Compound & Symmetry & Theory & Unit cell volume [Å³] & Number of formula units Z & Volume per atom [Å³] \\
\hline
LaBiN₂ & C2/c, #15 & r²SCAN & 291.0 & 4 & 18.19 \\